First-principles data

## skutterudite iridium triarsenide, Ge$_\text{As}$ center
hybrid DFT (HSE06) results
transition level above valence band (0/-1): 0.00 eV
transition level below conduction band (0/-1): 0.75 eV

## Ti$_{2}$Ru$_{3}$As$_{2}$ (space group R3m), C$_\text{As}$ center, site 3a at 0 0 0.25
r²SCAN with HSE06 band edges results
transition level above valence band (0/-1): 0.00 eV
transition level below conduction band (0/-1): 0.89 eV

## WMoS$_{4}$ (space group P$\bar{3}$m1), F$_\text{S}$ center, site 2d at 1/3 2/3 0.31
hybrid DFT (HSE06) results
transition level above valence band (+1/0): 0.34 eV
transition level below conduction band (+1/0): 1.01 eV

## Zn$_{2}$Ti$_{3}$O$_{8}$ (space group P4$_{3}$32), H$_\text{i}$ center
DD-RSH-CAM results
remark: further charges may be stable
transition level above valence band (+1/0): 4.28 eV

## hafnium(IV) silicate (HfSiO$_{4}$) (space group I4$_{1}$/amd), Mo$_\text{Si}$ center
DD-RSH-CAM results
transition level above valence band (+2/+1): 3.59 eV
transition level below conduction band (+2/+1): 5.33 eV
transition level above valence band (+1/0): 4.35 eV
transition level below conduction band (+1/0): 4.57 eV
transition level above valence band (0/-1): 5.91 eV
transition level below conduction band (0/-1): 3.01 eV

## antiperovskite Sr$_{3}$BiN, La$_\text{Sr}$ center
hybrid DFT (HSE06) results
transition level above valence band (+1/0): 0.92 eV
transition level below conduction band (+1/0): 0.00 eV

## glassy Y$_{2}$O$_{3}$, Sn$_\text{Y}$ center, mean over sites
DFT (r2SCAN) results
remark: the same calculation in HSE06 failed its lab check; a learned potential made the glass
transition level above valence band (+1/0): 2.90 eV
transition level above valence band (0/-1): 1.78 eV
transition level above valence band (+1/-1): 2.34 eV

## α-quartz germanium oxide, Mg$_\text{Ge}$ center
hybrid DFT (HSE06) results
remark: the host may rearrange around Mg_Ge(0); the host may rearrange around Mg_Ge(+1)
transition level above valence band (+1/0): 0.72 eV
transition level below conduction band (+1/0): 4.74 eV

## orthorhombic CZSiS, Zn$_\text{Si}$ center
r²SCAN with HSE06 band edges results
transition level above valence band (0/-1): 0.18 eV
transition level below conduction band (0/-1): 2.49 eV
transition level above valence band (-1/-2): 0.60 eV
transition level below conduction band (-1/-2): 2.07 eV

## Ba$_{2}$HfSe$_{2}$S$_{2}$ (space group I4/mmm), Nb$_\text{Hf}$ center
DD-RSH-CAM results
remark: further charges may be stable
transition level above valence band (+1/0): 1.06 eV
transition level below conduction band (+1/0): 0.68 eV

## Ca3Al2Si3O12 (space group Ia-3d), Ca vacancy
hybrid DFT (HSE06) results
remark: further charges may be stable
transition level above valence band (-1/-2): 1.62 eV
transition level below conduction band (-1/-2): 5.44 eV

## barium tetragermanate (BaGe$_{4}$O$_{9}$) (space group P321), Al$_\text{Ge}$ center, site 1a at 0 0 0
r²SCAN with HSE06 band edges results
remark: The perfect crystal gains by a distortion that a defect or a carrier set off in another calculation, so it is probably unstable at 0 K, and these numbers are for the undistorted form
transition level above valence band (0/-1): 1.66 eV
transition level below conduction band (0/-1): 3.54 eV

## La$_{2}$Cu$_{2}$O$_{2}$TeS (space group P4mm), F$_\text{S}$ center
r²SCAN with HSE06 band edges results
transition level above valence band (+1/-1): 1.11 eV
transition level below conduction band (+1/-1): 1.19 eV

## Na2BeB2O5 (space group C2/c), V on Na's site
hybrid DFT (HSE06) results
transition level above valence band (+2/+1): 2.33 eV
transition level below conduction band (+2/+1): 4.43 eV
transition level above valence band (+1/0): 6.06 eV
transition level below conduction band (+1/0): 0.70 eV
transition level above valence band (0/-2): 6.09 eV
transition level below conduction band (0/-2): 0.67 eV

## cristobalite-type boron orthophosphate, Cu$_\text{i}$ center
r²SCAN with HSE06 band edges results
remark: further charges may be stable
transition level above valence band (+2/+1): 2.06 eV
transition level below conduction band (+2/+1): 7.45 eV
transition level above valence band (+1/-1): 7.00 eV
transition level below conduction band (+1/-1): 2.51 eV

## amorphous TiO2, Br on O's site, mean over sites
hybrid DFT (HSE06) results
remark: this method failed its lab check; a learned potential made the glass; the carrier often lies away from the defect
transition level above valence band (0/-1): 3.48 eV
transition level below conduction band (0/-1): 0.76 eV
transition level above valence band (+1/-1): 3.48 eV
transition level below conduction band (+1/-1): 0.76 eV

## cubic diamond (carbon), Mg$_\text{C}$-H$_\text{i}$ complex
DFT (r2SCAN) results
transition level above valence band (+1/0): 0.77 eV
transition level above valence band (0/-1): 1.65 eV

## Hf$_{2}$TeS$_{6}$ (space group C2/m), V$_\text{S}$ center, site 4i at 0.49 0 0.74
DD-RSH-CAM results
transition level above valence band (+2/0): 0.81 eV
transition level below conduction band (+2/0): 1.04 eV
transition level above valence band (0/-1): 1.54 eV
transition level below conduction band (0/-1): 0.31 eV
transition level above valence band (-1/-2): 1.60 eV
transition level below conduction band (-1/-2): 0.24 eV

## Ti$_{2}$Pt$_{2}$SnSi (space group Pm), V$_\text{Ti}$ center, site 1b at 0.63 0.5 0.88
hybrid DFT (HSE06) results
transition level above valence band (-1/-2): 0.48 eV
transition level below conduction band (-1/-2): 0.96 eV
transition level above valence band (-2/-3): 0.62 eV
transition level below conduction band (-2/-3): 0.82 eV
transition level above valence band (-3/-4): 0.70 eV
transition level below conduction band (-3/-4): 0.74 eV

## Cd$_{2}$Ge$_{2}$As$_{3}$P (space group C2), O$_\text{P}$ center
hybrid DFT (HSE06) results
transition level above valence band (+1/-1): 0.60 eV
transition level below conduction band (+1/-1): 0.22 eV

## BaZnGaF$_{7}$ (space group P2$_{1}$/c), O$_\text{F}$ center, site 4e at 0.02 0.52 0.73
r²SCAN with HSE06 band edges results
transition level above valence band (+1/0): 1.36 eV
transition level below conduction band (+1/0): 6.04 eV
transition level above valence band (0/-1): 3.14 eV
transition level below conduction band (0/-1): 4.26 eV

## monoclinic hafnium dioxide (space group P2$_{1}$/c), F$_\text{i}$-H$_\text{i}$ complex
PBE0 results
remark: F_i–H_i can rearrange into a lower defect
transition level above valence band (+1/0): 1.32 eV
transition level above valence band (0/-2): 4.83 eV

## HfS2 (space group R-3m), P on S's site
r²SCAN+rVV10 with HSE06 band edges results
transition level above valence band (0/-1): 0.70 eV
transition level below conduction band (0/-1): 1.08 eV

## hafnium zirconate (HfZrO$_{4}$) (space group Pc), F$_\text{O}$-Sr$_\text{Hf}$ complex, an ordered alloy
hybrid DFT (HSE06) results
remark: the host may rearrange around F_O–Sr_Hf(+1)
transition level above valence band (+1/-1): 1.06 eV
transition level below conduction band (+1/-1): 4.53 eV